Computed values

Task: estimate the r2SCAN+rVV10 with HSE06 band edges result for Sb$_{2}$S$_{3}$(100)/InGaP$_{2}$(100) [zincblende (110)].
Answer: valence band lineup (film measured from the substrate) -0.83 eV and conduction band lineup (film measured from the substrate) -0.83 eV